{"compound": "Co3Fe", "space_group": "P4/nmm, no. 129", "method": "r2SCAN meta-GGA", "closest Co–Co contact distance [Å]": 2.41, "distance between the nearest iron and cobalt atoms [Å]": 2.44}
{"compound": "Np2SrK2O7", "space_group": "I4/mmm, no. 139", "method": "r²SCAN+U", "distance between the nearest neptunium and oxygen atoms [Å]": 1.96, "distance between the nearest potassium and oxygen atoms [Å]": 2.64, "distance between the nearest strontium and oxygen atoms [Å]": 2.86}
{"compound": "C2H8Cl2N4NiS2", "space_group": "Cc, no. 9", "method": "r²SCAN+rVV10", "distance between the nearest nitrogen and hydrogen atoms [Å]": 1.01, "distance between the nearest carbon and nitrogen atoms [Å]": 1.32, "distance between the nearest carbon and sulfur atoms [Å]": 1.72, "distance between the nearest nickel and chlorine atoms [Å]": 2.24}
{"compound": "UTlF5", "space_group": "P21/c, no. 14", "method": "r²SCAN+U", "distance between the nearest uranium and fluorine atoms [Å]": 2.16, "distance between the nearest thallium and fluorine atoms [Å]": 2.74}
{"compound": "Cr2CuSrO8", "space_group": "P-1, no. 2", "method": "r2SCAN meta-GGA", "distance between the nearest chromium and oxygen atoms [Å]": 1.62, "distance between the nearest copper and oxygen atoms [Å]": 1.94, "distance between the nearest strontium and oxygen atoms [Å]": 2.74}
{"compound": "InSiSe3", "space_group": "C2/m, no. 12", "method": "r²SCAN+rVV10", "distance between the nearest silicon and selenium atoms [Å]": 2.28, "distance between the nearest indium and selenium atoms [Å]": 2.75}
{"compound": "Ti3NbS6", "space_group": "R-3", "method": "r2SCAN meta-GGA", "distance between the nearest titanium and sulfur atoms [Å]": 2.45, "distance between the nearest niobium and sulfur atoms [Å]": 2.50}
{"compound": "HgCsF5", "space_group": "Imma, no. 74", "method": "r2SCAN meta-GGA", "distance between the nearest mercury and fluorine atoms [Å]": 1.94, "distance between the nearest cesium and fluorine atoms [Å]": 2.96}
{"compound": "Au4Sr3Ge4", "space_group": "Immm, no. 71", "method": "r2SCAN meta-GGA", "closest Ge–Ge contact distance [Å]": 2.48, "distance between the nearest gold and germanium atoms [Å]": 2.55, "distance between the nearest strontium and gold atoms [Å]": 3.33}
{"compound": "CrPrB4", "space_group": "Pbam, no. 55", "method": "r2SCAN meta-GGA", "closest B–B contact distance [Å]": 1.72, "distance between the nearest chromium and boron atoms [Å]": 2.34, "distance between the nearest praseodymium and boron atoms [Å]": 2.73}
{"compound": "FrCmTe2", "space_group": "P63/mmc, no. 194", "method": "r²SCAN+rVV10", "dNN(Cm–Te) [Å]": 3.16, "distance between the nearest francium and tellurium atoms [Å]": 3.85}
{"compound": "GaInAg2Te4", "space_group": "I-4, no. 82", "method": "r²SCAN+rVV10", "distance between the nearest gallium and tellurium atoms [Å]": 2.63, "distance between the nearest silver and tellurium atoms [Å]": 2.76, "distance between the nearest indium and tellurium atoms [Å]": 2.80}
{"compound": "ZrAgTlSeS2", "space_group": "P21/m, no. 11", "method": "r2SCAN meta-GGA", "distance between the nearest silver and sulfur atoms [Å]": 2.49, "distance between the nearest zirconium and sulfur atoms [Å]": 2.59, "distance between the nearest zirconium and selenium atoms [Å]": 2.66, "distance between the nearest thallium and sulfur atoms [Å]": 3.21}
{"compound": "Zn3Au2Ca", "space_group": "C2/m, no. 12", "method": "r2SCAN meta-GGA", "distance between the nearest gold and zinc atoms [Å]": 2.54, "distance between the nearest calcium and gold atoms [Å]": 3.18}
{"compound": "Au6MgCa2", "space_group": "P-3m1, no. 164", "method": "r2SCAN meta-GGA", "distance between the nearest magnesium and gold atoms [Å]": 2.65, "distance between the nearest calcium and gold atoms [Å]": 3.14}
{"compound": "NaTiP2O7", "space_group": "P21/c", "method": "r²SCAN+U", "distance between the nearest phosphorus and oxygen atoms [Å]": 1.50, "distance between the nearest titanium and oxygen atoms [Å]": 1.93, "distance between the nearest sodium and oxygen atoms [Å]": 2.41}